{"compound": "Fe2Se3", "space_group": "Cc", "method": "r2SCAN", "cell volume V [Å³]": 488.0, "number of atoms in the cell": 20}